We ran r2SCAN on O7RuSr3Ti(103) in I4mm (terminated by O over Sr, O, Sr, O and RuO) and found that its workfunction is 2.9 eV.
We ran r2SCAN+rVV10 on CuITe2 in P21/c and found that its formation enthalpy is -0.1 eV per atom.
When Ca4O19Ta6 in I23 is calculated with r2SCAN, the max. phonon frequency is 843 cm^-1, the centroid of the phonon DOS is 351 cm^-1, the Debye temperature θ_D from the average phonon frequency is 673 K, the largest phonon band gap is 93 cm^-1, the vibrational zero-point energy is 65.3 meV per atom and the c_V(298 K) is 0.358 J/(g K).
When Ca3Cu11 in Immm is calculated with r2SCAN, the Ca 3d partial density of states at the Fermi level per eV per Ca atom is 0.34 and the Cu 3d partial density of states at the Fermi level per eV per Cu atom is 0.082.
When CuNbZr in P4/nmm is calculated with r2SCAN, the magnitude of the Nb quadrupole coupling constant is 43.7 MHz, the highest NQR transition frequency for Nb is 7.29 MHz, the main component V_zz of the EFG tensor at Cu is 0.42 ×10²¹ V/m², the copper electric field gradient (EFG) asymmetry parameter is 0.00, the magnitude of the Cu quadrupole coupling constant is 2.25 MHz and the highest NQR transition frequency for Cu is 1.13 MHz.
We ran HSE06 on Al3Ni2Pt in Cmmm (in the unit cell of Ni2CuAl3) and found that its softest optical mode frequency at q = 0 (negative if unstable) is 89.30 cm^-1.
When FeMnNZn in R3m is calculated with r2SCAN, the main component V_zz of the EFG tensor at Mn is 0.88 ×10²¹ V/m², the manganese electric field gradient (EFG) asymmetry parameter is 0.06, the magnitude of the Mn quadrupole coupling constant is 7.06 MHz, the highest NQR transition frequency for Mn is 2.12 MHz, the main component V_zz of the EFG tensor at Fe is 3.60 ×10²¹ V/m² and the iron electric field gradient (EFG) asymmetry parameter is 0.30.
When Al3Sc2W(001) in P4/mmm is calculated with r2SCAN, the surface energy per unit area is 1.5 J m⁻².
We ran r2SCAN on Ba2GaSn3 in Pmm2 and found that its ε_1 at 633 nm is 1.5 and its imaginary relative permittivity (2nk) at 633 nm is 16.
We ran r2SCAN on Ag2CuIn4 in C2/m and found that its Cu 3d partial density of states at the Fermi level per eV per Cu atom is 0.076, its Ag 4d partial density of states at the Fermi level per eV per Ag atom is 0.053, its In 5s partial density of states at the Fermi level per eV per In atom is 0.11 and its In 5p partial density of states at the Fermi level per eV per In atom is 0.41.
When BaO6TeTi in P312 (temp. 600 K) is calculated with r2SCAN, the upper cut-off frequency enclosing 50% of the integrated spectral thermal conductivity κ(ω) is 60 cm^-1 and the upper cut-off frequency enclosing 90% of the integrated spectral thermal conductivity κ(ω) is 205 cm^-1.
When MoNb4W5(110) in P4/mmm (thickness t = 9.0 Å) is calculated with r2SCAN, the workfunction is 4.6 eV.
When Ga3Ir4Zn in R-3m is calculated with HSE03, the calculated VBM–CBM gap is 0.0 eV.
When Mg3Mn2N4 in I4/mmm is calculated with r2SCAN, the mass density is 4.18 g cm⁻³, the energy relative to competing phases is 237 meV per atom, the cohesion energy is 4.01 eV per atom and the D(E_F) is 0.16 per eV per atom.
When La2PdRh3Sn2 in P3m1 is calculated with r2SCAN, the ρλ along the worst axis is 23.2 ×10⁻¹⁶ Ω m².
When AsGeSc2 in R-3m is calculated with r2SCAN, the L* is 68, the CIELAB a* is 5, the CIE b* is -3 and the CIELAB chroma C* is 6.